DFT-r2SCAN predicts that the (0001) surface of YMgAl (P-62m) (ending in Mg3Al2 over Y3Al) has an electron work function of 3.74 eV.
DFT-r2SCAN gives the (100) surface of ZrFe5P3 (Pnma) (ending in 2 Fe over Fe) an electron work function of 4.42 eV.
DFT (LDA) gives the (010) surface plane of Te3 Ti1 Zr1 (P2$_1$/m, no. 11) (3.8 Å thick) an electron work function of 4.72 eV.
r2SCAN+rVV10 predicts that the (001) surface plane of La1 Se2 (P4/nmm, no. 129) (Se-terminated, with La beneath) has an electron work function of 5.11 eV.
r2SCAN+D3(BJ)+SOC predicts that the (001) surface plane of As1 Bi1 Sr1 (Cmcm, no. 63) (6.5 Å thick) has an electron work function of 3.48 eV.
DFT-r2SCAN predicts that the (201) surface plane of Co4 Si1 Y1 (Cmmm, no. 65) has an electron work function of 4.11 eV.
r2SCAN+rVV10 predicts that the (11$\bar{2}$0) surface plane of Rb1 Te3 W3 (P6$_3$/m, no. 176) has an electron work function of 3.56 eV.
r2SCAN+rVV10 gives the (021) surface of LuPdGa2 (Cmcm) an electron work function of 3.82 eV.
DFT-r2SCAN predicts that the (20$\bar{2}$1) surface plane of hexagonal BaVSe$_3$ (P6$_3$/mmc, no. 194) (terminated by 2 Se (out of BaSe$_3$), with V, BaSe$_2$ (out of BaSe$_3$) and V beneath) has an electron work function of 4.88 eV.
DFT (LDA) gives an isolated sheet of In1 Sb2 Te4 (double layer, interlayer rotation 180°, Te–Te eclipsed across the interface) an electron work function of 4.62 eV.
DFT-r2SCAN predicts that the (110) surface plane of O6 Rh2 W1 (P4$_2$/mnm, no. 136) (terminated by 3 O, with Rh$_4$W$_2$O$_6$ beneath) has an electron work function of 5.88 eV.
DFT-r2SCAN gives the (10$\bar{1}$) surface plane of Hf2 N6 Nb1 Ti3 (C2/m, no. 12) an electron work function of 2.53 eV.
DFT-r2SCAN predicts that the (10$\bar{1}$4) surface plane of Cu1 O2 Ti4 (R$\bar{3}$m, no. 166) has an electron work function of 3.56 eV.
DFT-r2SCAN predicts that the (001) surface plane of Hf1 Sb1 Zr1 (I4/mmm, no. 139) has an electron work function of 3.20 eV.
DFT-HSE06 predicts that the (11-20) surface of CrMo2CN2 (P-6m2) (8.5 Å film) has an electron work function of 4.38 eV.
DFT-r2SCAN predicts that the (11$\bar{2}$1) surface plane of Cu1 Ho1 In1 (P$\bar{6}$2m, no. 189) (terminated by 2 Cu, with 2 Ho beneath) has an electron work function of 3.52 eV.